Compound & Space group & System & Theory & Remark & Result \\
\hline
ScMoB₄ & P6/mmm, no. 191 & - & r2SCAN & - & reflectance at a wavelength of 450 nm 55 %; reflectance at a wavelength of 550 nm 54 %; reflectance at a wavelength of 633 nm 55 %; reflectance at a wavelength of 650 nm 56 % \\
CaTiLa metallic glass (atomic ratio Ca:Ti:La = 68:20:12) & - & - & r2SCAN & a learned potential made the glass; the alloy has partly unmixed; some cells are partly ordered & dens. 2.37 g/cm3 \\
LaPrI₆ & Amm2, no. 38 & - & r2SCAN+rVV10 & - & closest Pr–I contact distance 3.17 angstrom; closest La–I contact distance 3.19 angstrom \\
Pd₂CuAl₃ & P4/mmm, no. 123 & - & r2SCAN+rVV10 & - & formation energy per atom -0.68 eV/atom \\
K₄InO₃ & P1̄, no. 2 & - & r2SCAN & - & formation energy per atom -1.39 eV/atom \\
Ce₂ZrO₆ & P3̄m1, no. 164 & - & PBEsol & - & formation energy per atom -3.52 eV/atom \\
η-Fe₂C & - & - & r2SCAN & - & N(EF) 0.53 per eV per atom \\
Cs₅CuAs₂ & R3̄m, no. 166 & - & r2SCAN & - & electron effective mass 0.44 m0 \\
Y2FeIr4Ge3 & P-4m2 & - & r2SCAN & - & electronic density of states N(EF) with SO coupling 0.52 per eV per atom \\
RhGaSn₃ & C2/m, no. 12 & - & r2SCAN & - & ħω_p (intraband, unscreened) 4.60 eV; minimum Drude plasma frequency over polarization directions 4.14 eV; lowest bulk plasmon energy 14.18 eV; plasmonic figure of merit −ε′/ε″ at 633 nm 0.04; solar absorptance αs (opaque) 35 %; visible transmittance T_vis at a film thickness of 10 nm 13 % \\
RbCu₂VS₄ & Ama2, no. 40 & copper on the vanadium site, in the growth environment that most promotes this defect & r2SCAN with HSE06 band edges & - & defect formation energy ΔHD,q (q = -2, EF = EV) 4.07 eV; defect formation energy ΔHD,q (q = -3, EF = EV) 6.41 eV; defect formation energy ΔHD,q (q = -4, EF = EV) 9.11 eV \\
C₁₁H₁₂F₂N₄O₃ & P2₁, no. 4 & - & r2SCAN+rVV10 shifted to the HSE06 gap & - & nb(589 nm) 1.65; refractive index n at 589 nm for polarisation normal to (100) 1.68; refractive index for 589 nm light polarised parallel to the c-axis 1.91 \\